DFT results

Compound	Space group	Functional	Result
orthorhombic K₂PdSe₁₀	Pbam, No. 55	PBE	conventional cell volume (52 atoms) 1659 Å³
tetragonal Ti₂HfVGe₂	P4̄m2, No. 115	r2SCAN	conventional cell volume 99.67 Å³; number of formula units Z 1